According to DFT (r2SCAN), orthorhombic LiMg4MnTi18N24 in Immm has a unit cell volume (Z = 2) of 913.9 Å³.